DFT results

Crystal, Symmetry, Method, Result
monoclinic Ba2Bi2O2S3, "C2/m, no. 12", r²SCAN+rVV10, square root of the a-axis mean-square displacement of Ba at 298 K 0.096 Å; b-axis RMS displacement of Ba at 298 K 0.095 Å; rms displacement of Ba along c at 298 K 0.107 Å; square root of the a-axis mean-square displacement of Bi at 298 K 0.106 Å; b-axis RMS displacement of Bi at 298 K 0.101 Å; rms displacement of Bi along c at 298 K 0.095 Å
triclinic SrV2(P2O7)2, "P-1, no. 2", r²SCAN+U, square root of the a-axis mean-square displacement of P at 298 K 0.069 Å; b-axis RMS displacement of P at 298 K 0.068 Å; rms displacement of P along c at 298 K 0.074 Å; square root of the a-axis mean-square displacement of O at 298 K 0.095 Å; b-axis RMS displacement of O at 298 K 0.097 Å; rms displacement of O along c at 298 K 0.099 Å
tetragonal CuIn2PS2, "I-4m2, no. 119", DFT-r2SCAN, rms displacement of S along c at 298 K 0.098 Å; root-mean-square displacement of sulfur perpendicular to the c axis at 298 K 0.097 Å
monoclinic ZnH2Se2O8, "P21/c, no. 14", DFT-r2SCAN, square root of the a-axis mean-square displacement of Zn at 298 K 0.102 Å; b-axis RMS displacement of Zn at 298 K 0.106 Å; rms displacement of Zn along c at 298 K 0.120 Å; square root of the a-axis mean-square displacement of H at 298 K 0.208 Å; b-axis RMS displacement of H at 298 K 0.155 Å; rms displacement of H along c at 298 K 0.186 Å
gamma-sodium tetrahydridoborate, -, DFT-r2SCAN, square root of the a-axis mean-square displacement of H at 298 K 0.217 Å; b-axis RMS displacement of H at 298 K 0.228 Å; rms displacement of H along c at 298 K 0.226 Å
CsBeCl3, C2/m, r²SCAN+rVV10, square root of the a-axis mean-square displacement of Cl at 298 K 0.173 Å; b-axis RMS displacement of Cl at 298 K 0.158 Å; rms displacement of Cl along c at 298 K 0.173 Å
orthorhombic SrCu2S2, "Pnma, no. 62", DFT-r2SCAN, square root of the a-axis mean-square displacement of S at 298 K 0.095 Å; b-axis RMS displacement of S at 298 K 0.091 Å; rms displacement of S along c at 298 K 0.085 Å
orthorhombic aluminium antimonate (AlSbO4), "Cmmm, no. 65", DFT-r2SCAN, square root of the a-axis mean-square displacement of O at 298 K 0.068 Å; b-axis RMS displacement of O at 298 K 0.067 Å; rms displacement of O along c at 298 K 0.058 Å
hexagonal Tb3FeAlS7, "P63, no. 173", DFT-r2SCAN, rms displacement of Tb along c at 298 K 0.092 Å; root-mean-square displacement of terbium perpendicular to the c axis at 298 K 0.093 Å; rms displacement of Fe along c at 298 K 0.094 Å; root-mean-square displacement of iron perpendicular to the c axis at 298 K 0.114 Å; rms displacement of Al along c at 298 K 0.078 Å; root-mean-square displacement of aluminum perpendicular to the c axis at 298 K 0.092 Å
orthorhombic LaCoAl4, "Pmma, no. 51", DFT-r2SCAN, square root of the a-axis mean-square displacement of Al at 298 K 0.078 Å; b-axis RMS displacement of Al at 298 K 0.079 Å; rms displacement of Al along c at 298 K 0.084 Å
monoclinic YCu2O4, "C2/c, no. 15", DFT-r2SCAN, square root of the a-axis mean-square displacement of Y at 298 K 0.065 Å; b-axis RMS displacement of Y at 298 K 0.060 Å; rms displacement of Y along c at 298 K 0.065 Å; square root of the a-axis mean-square displacement of Cu at 298 K 0.069 Å; b-axis RMS displacement of Cu at 298 K 0.057 Å; rms displacement of Cu along c at 298 K 0.070 Å
V2Co2GaSb, I-42d, DFT-r2SCAN, rms displacement of Sb along c at 298 K 0.063 Å; root-mean-square displacement of antimony perpendicular to the c axis at 298 K 0.060 Å
tetragonal Ca2NiN2, "I4/mmm, no. 139", DFT-r2SCAN, rms displacement of Ca along c at 298 K 0.077 Å; root-mean-square displacement of calcium perpendicular to the c axis at 298 K 0.078 Å; rms displacement of Ni along c at 298 K 0.067 Å; root-mean-square displacement of nickel perpendicular to the c axis at 298 K 0.083 Å; rms displacement of N along c at 298 K 0.073 Å; root-mean-square displacement of nitrogen perpendicular to the c axis at 298 K 0.087 Å
tetragonal BaMgBiF, "P4/nmm, no. 129", r²SCAN+rVV10, rms displacement of Ba along c at 298 K 0.119 Å; root-mean-square displacement of barium perpendicular to the c axis at 298 K 0.101 Å; rms displacement of Mg along c at 298 K 0.126 Å; root-mean-square displacement of magnesium perpendicular to the c axis at 298 K 0.105 Å; rms displacement of Bi along c at 298 K 0.108 Å; root-mean-square displacement of bismuth perpendicular to the c axis at 298 K 0.099 Å
orthorhombic YFO, -, r²SCAN+U, square root of the a-axis mean-square displacement of Y at 298 K 0.063 Å; b-axis RMS displacement of Y at 298 K 0.073 Å; rms displacement of Y along c at 298 K 0.070 Å; square root of the a-axis mean-square displacement of Fe at 298 K 0.063 Å; b-axis RMS displacement of Fe at 298 K 0.061 Å; rms displacement of Fe along c at 298 K 0.063 Å
orthorhombic Ca2Ru2O7, "Ima2, no. 46", DFT-r2SCAN, square root of the a-axis mean-square displacement of O at 298 K 0.090 Å; b-axis RMS displacement of O at 298 K 0.091 Å; rms displacement of O along c at 298 K 0.080 Å
trigonal RbMgScCl6, "P-31c, no. 163", r²SCAN+rVV10, rms displacement of Cl along c at 298 K 0.222 Å; root-mean-square displacement of chlorine perpendicular to the c axis at 298 K 0.181 Å
monoclinic BaNbF7, "P21/m, no. 11", DFT-r2SCAN, square root of the a-axis mean-square displacement of F at 298 K 0.143 Å; b-axis RMS displacement of F at 298 K 0.153 Å; rms displacement of F along c at 298 K 0.148 Å
popovite (Cu5O2(AsO4)2), -, DFT-r2SCAN, square root of the a-axis mean-square displacement of Cu at 298 K 0.097 Å; b-axis RMS displacement of Cu at 298 K 0.089 Å; rms displacement of Cu along c at 298 K 0.105 Å; square root of the a-axis mean-square displacement of As at 298 K 0.072 Å; b-axis RMS displacement of As at 298 K 0.071 Å; rms displacement of As along c at 298 K 0.076 Å
tetragonal Ag2MnSnS4, "I-42m, no. 121", DFT-r2SCAN, rms displacement of Ag along c at 298 K 0.168 Å; root-mean-square displacement of silver perpendicular to the c axis at 298 K 0.205 Å; rms displacement of Mn along c at 298 K 0.147 Å; root-mean-square displacement of manganese perpendicular to the c axis at 298 K 0.125 Å; rms displacement of Sn along c at 298 K 0.115 Å; root-mean-square displacement of tin perpendicular to the c axis at 298 K 0.112 Å
orthorhombic BaCaMgSb2, "Cmc21, no. 36", r²SCAN+rVV10, square root of the a-axis mean-square displacement of Mg at 298 K 0.101 Å; b-axis RMS displacement of Mg at 298 K 0.108 Å; rms displacement of Mg along c at 298 K 0.125 Å; square root of the a-axis mean-square displacement of Sb at 298 K 0.091 Å; b-axis RMS displacement of Sb at 298 K 0.100 Å; rms displacement of Sb along c at 298 K 0.111 Å
Sr2CaF6, Immm, DFT-r2SCAN, square root of the a-axis mean-square displacement of F at 298 K 0.101 Å; b-axis RMS displacement of F at 298 K 0.099 Å; rms displacement of F along c at 298 K 0.099 Å
tetragonal copper monoxide (CuO), "I4/m, no. 87", DFT-r2SCAN, rms displacement of Cu along c at 298 K 0.064 Å; root-mean-square displacement of copper perpendicular to the c axis at 298 K 0.088 Å; rms displacement of O along c at 298 K 0.069 Å; root-mean-square displacement of oxygen perpendicular to the c axis at 298 K 0.093 Å
tetragonal barium tungsten oxide (BaWO4), "I41/amd, no. 141", DFT-r2SCAN, rms displacement of Ba along c at 298 K 0.086 Å; root-mean-square displacement of barium perpendicular to the c axis at 298 K 0.129 Å; rms displacement of W along c at 298 K 0.084 Å; root-mean-square displacement of tungsten perpendicular to the c axis at 298 K 0.126 Å; rms displacement of O along c at 298 K 0.124 Å; root-mean-square displacement of oxygen perpendicular to the c axis at 298 K 0.164 Å
monoclinic AgScSi2O6, "C2/c, no. 15", DFT-r2SCAN, square root of the a-axis mean-square displacement of Si at 298 K 0.064 Å; b-axis RMS displacement of Si at 298 K 0.074 Å; rms displacement of Si along c at 298 K 0.064 Å; square root of the a-axis mean-square displacement of O at 298 K 0.083 Å; b-axis RMS displacement of O at 298 K 0.094 Å; rms displacement of O along c at 298 K 0.087 Å
monoclinic Sr2CoRuO6, "C2/m, no. 12", r²SCAN+U, square root of the a-axis mean-square displacement of Ru at 298 K 0.052 Å; b-axis RMS displacement of Ru at 298 K 0.056 Å; rms displacement of Ru along c at 298 K 0.052 Å; square root of the a-axis mean-square displacement of O at 298 K 0.090 Å; b-axis RMS displacement of O at 298 K 0.096 Å; rms displacement of O along c at 298 K 0.088 Å
post-perovskite magnesium metasilicate, -, DFT-r2SCAN, square root of the a-axis mean-square displacement of O at 298 K 0.058 Å; b-axis RMS displacement of O at 298 K 0.059 Å; rms displacement of O along c at 298 K 0.058 Å
tetragonal TbBi2O4Cl, "P4/mmm, no. 123", DFT-r2SCAN, rms displacement of Cl along c at 298 K 0.137 Å; root-mean-square displacement of chlorine perpendicular to the c axis at 298 K 0.130 Å
Cs2S2O8, P21/c, DFT-r2SCAN, square root of the a-axis mean-square displacement of Cs at 298 K 0.178 Å; b-axis RMS displacement of Cs at 298 K 0.183 Å; rms displacement of Cs along c at 298 K 0.164 Å; square root of the a-axis mean-square displacement of S at 298 K 0.156 Å; b-axis RMS displacement of S at 298 K 0.168 Å; rms displacement of S along c at 298 K 0.145 Å
hexagonal CaMgSn, "P-62m, no. 189", DFT-r2SCAN, rms displacement of Ca along c at 298 K 0.102 Å; root-mean-square displacement of calcium perpendicular to the c axis at 298 K 0.105 Å; rms displacement of Mg along c at 298 K 0.115 Å; root-mean-square displacement of magnesium perpendicular to the c axis at 298 K 0.105 Å; rms displacement of Sn along c at 298 K 0.091 Å; root-mean-square displacement of tin perpendicular to the c axis at 298 K 0.093 Å
Na2ZrGe2O7, P-1, DFT-r2SCAN, square root of the a-axis mean-square displacement of Na at 298 K 0.159 Å; b-axis RMS displacement of Na at 298 K 0.122 Å; rms displacement of Na along c at 298 K 0.122 Å; square root of the a-axis mean-square displacement of Zr at 298 K 0.068 Å; b-axis RMS displacement of Zr at 298 K 0.073 Å; rms displacement of Zr along c at 298 K 0.071 Å
orthorhombic bismuthyl fluoride (BiOF), "Pnma, no. 62", r²SCAN+rVV10, square root of the a-axis mean-square displacement of Bi at 298 K 0.082 Å; b-axis RMS displacement of Bi at 298 K 0.085 Å; rms displacement of Bi along c at 298 K 0.082 Å; square root of the a-axis mean-square displacement of O at 298 K 0.090 Å; b-axis RMS displacement of O at 298 K 0.085 Å; rms displacement of O along c at 298 K 0.099 Å